Computed values

Crystal & Space group & Method & Remark & Result \\
\hline
Zn5SeS4 & Imm2 & HSE06 & - & magnetic moment per formula unit 0.00 μB \\
AuCuLu$_2$Se$_4$ & P3m1, trigonal & HSE06 & - & net moment m per formula unit 0.00 μB \\
lithium manganese oxide & P2/m, monoclinic & r2SCAN+U & - & net moment 0.00 μB/formula unit \\
Rh2CoBi & I4/mmm & WC & another spin order may be lower & magnetic moment 2.10 μB/formula unit \\
As$_2$MoTi & Pmc2$_1$, orthorhombic & r²SCAN & - & total spin moment 0.00 μB/formula unit \\
CoFe$_2$Mn$_4$Ni$_3$Pd$_2$ & I4mm, tetragonal & r²SCAN & another spin order may be lower & magnetic moment 25.97 μB/formula unit \\
Li$_3$O$_{10}$V$_5$ & P1, triclinic & r2SCAN+U & the magnetic order is undecided & total spin moment 0.00 μB per formula unit \\
LuPaPt2 & Amm2 & PBEsol & - & net magnetic moment 0.00 μB/formula unit \\
BaY2O4 & Pnma & r²SCAN & - & net moment m per formula unit 0.00 μB \\
Mn$_5$O$_{16}$Sb$_3$ & P$\bar{1}$, triclinic & r2SCAN+rVV10 & - & total moment μ$_{tot}$ 18.0 μB per formula unit \\
CoO$_8$Ta$_2$Zn$_2$ & C2/c, monoclinic & PBE+U & - & total magnetic moment 3.00 μB/formula unit \\
O$_6$RbU$_2$ & Ima2, orthorhombic & r²SCAN & - & net moment 0.00 μB/formula unit \\
BaFeNa$_2$O$_8$V$_2$ & C2/m, monoclinic & r2SCAN+U & - & magnetic moment 4.00 μB per formula unit \\
Sc$_5$Y$_3$ & P4/mmm, tetragonal & r²SCAN & - & magnetic moment 0.36 μB/formula unit \\
Mn$_5$N$_2$ & I4/mmm, tetragonal & r²SCAN & - & net moment m per formula unit 3.28 μB \\
YTlSn & Cmcm & r2SCAN+rVV10 & - & total moment μ$_{tot}$ 0.00 μB per formula unit \\